DFT-PBEsol run on hafnium aluminum boride (Hf3Al2B4) in R32 finished: density of states within about 0.2 eV of the Fermi level = 0.129 states/eV per atom
r²SCAN+SOC run on barium tin arsenide (BaSnAs) in P21/m (remark: doubtful) finished: density of states within about 0.2 eV of the Fermi level = 0.436 states/eV per atom